PBEsol+DMFT run on Mg1 Mn1 Se2 (P-4m2), -1% biaxial strain in the (001) plane finished: largest lasting moment of a d shell in the paramagnet = 4.803 μB, largest instantaneous moment of a d shell = 4.823 μB
DFT (r2SCAN) run on O4 S3 Sc4 (102) (Amm2), terminated by a half-occupied layer of S over O finished: mean surface energy = 1.05 J/m², mean tensile surface stress averaged over directions = 1.8 N/m
r2SCAN+U+rVV10 run on Cl5 Co1 Mg1 Rb1 (C2/c) finished: formation energy = -1.75 eV per atom
r2SCAN+SOC run on Co1 O8 Pt3 (R-3m) finished: orbital moments (spins along c, Co) = 0.018 μB, orbital moments (spins along c, Pt) = -0.003 μB, orbital moments (spins along a, Co) = 0.057 μB, orbital moments (spins along a, Pt) = 0.012 μB
DFT (r2SCAN) run on Co2 In2 Pt1 Sc5 (P4/mbm) finished: sizes of spin moments (with spin-orbit coupling, Co) = 0.77 μB, net spin moment (with spin-orbit coupling) = 0.73 μB per formula unit
DFT-PBEsol run on Fe2 Ge1 V1 (Fm-3m) finished: largest atomic moment = 0.88 μB, magnetisation = 0.00 T, size of the spin polarisation at Fermi level = 0.00 %, lead of parallel spins over the best other order = -23 meV per magnetic atom
DFT (r2SCAN) run on Y2Ir3Zn (R-3m) finished: reflectance (450 nm) = 56 %, reflectance (550 nm) = 52 %, reflectance (633 nm) = 53 %, reflectance (650 nm) = 54 %
DFT (r2SCAN) run on Eu3 N8 O6 P6 (P-3) finished: energy above hull = 0.0 meV/atom, cohesive energy = 5.31 eV/atom, density = 5.09 g/cm³
HSE06+SOC run on Mo1 Se16 W7 (P-6m2), CB electrons finished: highest power factor over relaxation time (300 K) = 16 ×10¹⁰ W/(m K² s), highest power factor over relaxation time (600 K) = 46 ×10¹⁰ W/(m K² s), highest power factor over relaxation time (900 K) = 76 ×10¹⁰ W/(m K² s)
DFT (r2SCAN) run on Cd1 O6 Pb5, 2D sheet (remark: doubtful) finished: electron affinity = 2.06 eV
r2SCAN+rVV10 run on Co3 Pd1 Te8 (P2/m) finished: volume = 23.0 Å³ per atom
r2SCAN+U run on Fe1 H2 O6 P2 Rb1 (P63mc) finished: bulk modulus = 51 GPa